We ran PBEsol+D3 on ordered AgAl0.5Ga0.5O2 [P-6m2] (2/2 superlattice) and found that its mh* (harmonic average over directions) is 1.281 m_e.

When CdSc2S4 [P-42m] is calculated with r²SCAN, the mh* (harmonic average over directions) is 1.619 m_e.

We ran r2SCAN-L on Cs2PbZn2S4 [C2/m] and found that its mh* (harmonic average over directions) is 1.272 m_e.

We ran GGA-PBEsol on ordered Ga0.625Al0.375As0.125Sb0.875 [Pmm2] (remark: doubtful: the gap is so narrow that the bands may be inverted) and found that its mh* (harmonic average over directions) is 0.072 m_e.

We ran GGA-PBEsol on ordered K0.25Rb0.75IBr0.5Cl0.5 [P1] (remark: doubtful) and found that its mh* (harmonic average over directions) is 2.131 m_e.

When cubic perovskite PTO is calculated with r2SCAN+rVV10, the mh* (harmonic average over directions) is 0.448 m_e and the median optical excitation energy is 5.572 eV.

We ran r²SCAN on Ag3AsS3 [R3c] and found that its mh* (harmonic average over directions) is 0.548 m_e.

We ran r²SCAN on AcLaTl2Te3Se [C2/m] (+1% biaxial strain parallel to (001)) and found that its mh* (harmonic average over directions) is 0.323 m_e, its strain energy per atom is 1.161 meV atom⁻¹ and its average in-plane stress (σxx + σyy)/2 (tensile > 0) is 0.484 GPa.